DFT results

At the AM05 level, SnPt₆Co (#123) shows a unit cell volume of 120.1 Å³ and a number of formula units Z of 1.

According to r2SCAN, AlGa₂BN₄ (#6) has a unit-cell volume (8 atoms) of 77.70 Å³.

At the SOGGA11 level, hexagonal gadolinium oxide (#164) shows a unit cell volume of 71.99 Å³ and a number of atoms in the cell of 5.

At the PBEsol level, Zn₃HfAg₂ (#123) shows a cell volume V of 95.30 Å³, a number of atoms in the cell of 6 and a volume per atom of 15.88 Å³.

According to PET-OMat-S (machine-learned potential), Cd₂SbBr (#166) has a cell volume (hexagonal axes) of 351.3 Å³ and a number of formula units Z of 3.

At the EAM (force field) level, Ni₇Fe (#225) shows a unit cell volume of 351.2 Å³, a number of formula units Z of 4 and a volume per atom of 10.98 Å³.

At the r2SCAN level, Zn₃RhLa (#11) shows a volume of the unit cell of 182.2 Å³, a number of formula units Z of 2 and a volume per atom of 18.22 Å³.

According to r²SCAN-L, TaVP₂ (#164) has a unit cell volume (4 atoms) of 58.78 Å³.